Calculated properties

Task: estimate the PBEsol result for lanarkite (Pb2SO5).
Answer: unit-cell volume 496.0 Å³, number of formula units Z 4 and volume per atom 15.50 Å³